Task: estimate the r2SCAN+D4 result for GaInZnSe4 [I-4].
Answer: unit cell volume 354.2 Å³ and number of atoms in the cell 14

Q: What does r2SCAN+D4 give for Ag2MoO4 [Fd-3m]?
A: The volume of the unit cell is 793.0 Å³ and the number of atoms in the cell is 56.

Q: What does r2SCAN+D3(BJ)-ATM give for ZnAgPt2 [P4/mmm]?
A: The unit cell volume is 60.16 Å³ and the number of atoms in the cell is 4.

Task: estimate the r2SCAN meta-GGA result for Er2RhSi2 [C2/m].
Answer: unit cell volume (Z = 4) 380.0 Å³

Q: What does HSE06 hybrid DFT give for HgCdO2 [R-3m]?
A: The cell volume V (hexagonal axes, 12 atoms) is 199.6 Å³ and the volume per atom is 16.63 Å³.

Q: What does r2SCAN+U+rVV10 give for Mn2Br3Cl [C2/m]?
A: The conventional cell volume is 626.6 Å³ and the number of formula units Z is 4.

Task: estimate the GGA-PBEsol result for FeMnV2 [P4/mmm].
Answer: unit cell volume (4 atoms) 45.52 Å³

Q: What does GGA-PBEsol give for InGa4Al2As7 [R3m]?
A: The conventional cell volume (hexagonal axes, Z = 3) is 985.7 Å³ and the volume per atom is 23.47 Å³.